With DFT (LDA), we obtain for NbP2 [P6/mmm] a volume of the unit cell (Z = 1) of 42.34 Å³.